Computed values

Formula & Space group & Case & Method & Remark & Electron work function [eV] \\
\hline
ErMg2 & P63/mmc & (10-11) surface, ending in half a plane of Mg over 2 Mg & r2SCAN & - & 3.51 \\
(110) intermetallic SmBi3 surface & Pm-3m, no. 221 & - & r2SCAN+rVV10 & - & 4.11 \\
(103) intermetallic MgCoNi surface & Imma, no. 74 & - & r2SCAN & - & 4.11 \\
hafnium aluminum phosphide (Hf4AlP) & P4/mcc, no. 124 & (101) slab, 8.2 Å slab & MVS & - & 3.52 \\
(11-20) intermetallic Co3Ni2Ag surface & P-6m2, no. 187 & 3.8 Å slab & HISS & doubtful: the cells may be in different spin or electronic states, so their differences needn't come from the stated change & 4.38 \\
Sr4ZnIn3 & P4/mmm & (100) surface, ending in 4 Sr over ZnIn3 & r2SCAN & - & 2.51 \\
(110) Zr8ON2 surface & C2/m, no. 12 & terminated by half a plane of O, with Zr beneath & r2SCAN & - & 3.31 \\
intermetallic TiTaMnIr & - & (110) surface slab, thickness ≈ 9 Å, Co substituted for the outermost Ir & LDA & doubtful & 4.65 \\
(0001) Y3P2Se surface & P-3m1, no. 164 & terminated by half a plane of Se, with Y beneath & r2SCAN & - & 4.36 \\
rubidium nitride (RbN2) & Immm, no. 71 & (10-1) slab & r2SCAN & - & 1.31 \\
BaMgIn11 & C2/m & (001) surface, ending in BaIn2 over 2 In & r2SCAN & - & 3.03 \\
(113) intermetallic CaPd6Ag surface & P4/mmm, no. 123 & - & r2SCAN & - & 4.27 \\